AsNiSm [No. 187]
functional: DFT-r2SCAN
reflectivity for light of wavelength 450 nm: 27 %
reflectivity for light of wavelength 550 nm: 33 %
reflectivity for light of wavelength 633 nm: 48 %
reflectivity for light of wavelength 650 nm: 50 %

BaNd2PdO5 [P4/mbm]
functional: DFT-r2SCAN
E_f: -2.9 eV/atom

As₂Sb₃Sc₆Se [No. 12]
functional: DFT-r2SCAN
shear modulus: 50.3 GPa
Young's modulus: 125 GPa
Poisson's ratio: 0.24
mass per unit volume: 5.23 g/cc
modulus of hydrostatic compression: 79.3 GPa
universal anisotropy factor AU: 0.52

MgNiRuSn [F-43m]
functional: DFT-r2SCAN
average Bader volume per Mg atom: 5.1 Å^3
average Bader volume per Ni atom: 15.3 Å^3
average Bader volume per Ru atom: 21.3 Å^3
average Bader volume per Sn atom: 17.9 Å^3

Ag₂LaZn₉ [No. 166]
functional: DFT-r2SCAN
principal EFG component Vzz at the La site: -1.53 ×10²¹ V/m²
La-site field-gradient asymmetry parameter: 0.00
magnitude of e²qQ/h at the La site: 7.64 MHz
La NQR frequency ν_NQR (highest line): 1.64 MHz
principal EFG component Vzz at the Ag site: 0.85 ×10²¹ V/m²
Ag-site field-gradient asymmetry parameter: 0.00

CrVO4-type VPO4 [Cmcm]
functional: r2SCAN+U
E(VB) − E(VB−1) in the spin channel of the valence-band maximum: 0.00 eV

CNb₂STe [No. 156], nanosheet, 2-layer-thick film
functional: r2SCAN+D3(BJ)
cleavage energy Ecl: 0.6 J m⁻²

ordered Sr₀.₂₅Ca₀.₇₅Si [No. 25]
functional: DFT-r2SCAN
Im ε_inter at ħω = 0.5 eV: 8.1
Im ε_inter at ħω = 0.75 eV: 7.4
Im ε_inter at ħω = 1 eV: 9.5
Im ε_inter at ħω = 1.25 eV: 8.3
Im ε_inter at ħω = 1.5 eV: 5.9
Im ε_inter at ħω = 2 eV: 8.0

Pt2Pd3 [I4/mmm], +0.5% biaxial strain in the (110) plane
functional: DFT-PBEsol
volume: 15 Å³/atom

CsSbSn [No. 160]
functional: PBEsol on HSE06 bands with spin–orbit coupling
300 K electron mobility averaged over x, y and z: 2084 cm2/V·s
ab-plane electron mobility μe at room temperature: 2519 cm2/V·s
electron mobility along the c axis at room temperature: 1214 cm2/V·s
p-type carrier mobility at room temperature (orientational average): 463.1 cm2/V·s
basal-plane μp at room temperature: 348.8 cm2/V·s
μh (∥ c, 300 K): 691.7 cm2/V·s

CdCu₂S₂SnTe₂ [No. 42]
functional: DFT-PBEsol
volume: 25 Å³/atom

amorphous BC (atomic ratio B:C = 55:45, mass density 2.778 g cm⁻³)
functional: r2SCAN with HSE06's shift
remark: a learned potential made the glass; this method failed a lab check: refractive index
index of refraction (n) for 633 nm light: 3.445

AlLaLi₂O₄ [No. 121], under biaxial strain of +2.4% in the (110) plane
functional: DFT-PBEsol
volume: 11 Å³/atom

Co₃Fe₃Pt₂ [No. 25]
functional: DFT-HSE06
total magnetic moment per atom: 2.0 μ_B/atom

BCuHg₂S₄ [No. 82]
functional: r2SCAN with spin–orbit coupling
remark: The undoped crystal's own electrons and holes change the coefficient by 10 μV/K or more up to 10¹⁹ per cm³ at 600 K and up to 10²⁰ at 900 K, and the second set's often at heavier doping and lower temperature too. Those values, of which some even have their sign reversed, hang on the gap, and on giving electrons and holes the same relaxation time. r2SCAN usually makes a gap too narrow. HSE06 gives these bands a gap of 1.27 eV
Seebeck coefficient S (undoped, DOS scattering, 300 K): -716 μV K⁻¹
Seebeck coefficient S (undoped, DOS scattering, 600 K): -335 μV K⁻¹
Seebeck coefficient S (undoped, DOS scattering, 900 K): -206 μV K⁻¹

Zr3InN [C2/m]
functional: DFT-r2SCAN
average interband ε₂ between 800 and 2500 nm: 31